DFT results

Q: What does r²SCAN+DMFT at 600 K with a fixed double counting, paramagnetic give for the zirconium tantalum carbide ZrTa2C3 in Immm?
A: The theoretical paramagnetic-phase band gap from dynamical mean-field theory is 0.0 eV, the m*/m_DFT from DMFT is 1.03, the largest unscreened (instantaneous) local moment along one axis within DMFT is 1.60 μ_B and the DMFT long-time local moment along one axis in the paramagnetic state, maximum over sites is 0.08 μ_B.

Task: estimate the r²SCAN+DMFT at 600 K with a fixed double counting, paramagnetic result for TaGe in P213.
Answer: theoretical paramagnetic-phase band gap from dynamical mean-field theory 0.0 eV, m*/m_DFT from DMFT 1.05, electronic specific heat coefficient γ per formula unit from dynamical mean-field theory 1.6 mJ/(mol K²), DMFT local moment μ_loc (instantaneous) 1.661 μ_B and long-lived local magnetic moment (DMFT) 0.00 μ_B

Task: estimate the PBEsol+DMFT at 600 K with a fixed double counting, paramagnetic result for ScZr8Co9Ni3Sn9 in P31m (double counting: fixed, bands: pbesol, kelvin: 600).
Answer: theoretical paramagnetic-phase band gap from dynamical mean-field theory 0.0 eV, m*/m_DFT from DMFT 1.67, electronic specific heat coefficient γ per formula unit from dynamical mean-field theory 144.1 mJ/(mol K²), DMFT long-time local moment along one axis in the paramagnetic state, maximum over sites 0.60 μ_B and largest unscreened (instantaneous) local moment along one axis within DMFT 1.48 μ_B

Q: What does PBEsol+DMFT at 600 K with a fixed double counting, paramagnetic give for YMnCoSi2 in P4/nmm (double counting: fixed, bands: pbesol, kelvin: 600)?
A: The theoretical paramagnetic-phase band gap from dynamical mean-field theory is 0.0 eV, the long-lived local magnetic moment (DMFT) is 2.54 μ_B and the DMFT local moment μ_loc (instantaneous) is 3 μ_B.